r2SCAN+rVV10 with HSE06 band edges gives the CaF₂(111) (Fm-3m)/NaCl(100) (Fm-3m) interface a valence offset (film less substrate) of -2.44 eV and a conduction offset (film less substrate) of 0.366 eV.
r2SCAN+rVV10 with HSE06 band edges predicts that the Er₂O₂Se(0001) (P-3m1)/RbTbSe₂(11-20) (R-3m) interface, coincidence cell 4 (remark: 4f levels left out) has a valence offset (film less substrate) of 0.125 eV and a conduction offset (film less substrate) of 0.560 eV.
r2SCAN+rVV10 with HSE06 band edges gives the ErAuSn(110) (F-43m)/Ga₂AsP(100) (P-4m2) [zincblende (110)] interface, coincidence cell 2 (remark: 4f levels left out) a valence offset (film less substrate) of 0.898 eV and a conduction offset (film less substrate) of -0.835 eV.
r2SCAN+rVV10 with HSE06 band edges gives the BaTiO₃(11-20) (R3m)/SrZrO₃(110) (Pm-3m) interface a valence offset (film less substrate) of -0.0353 eV and a conduction offset (film less substrate) of -1.22 eV.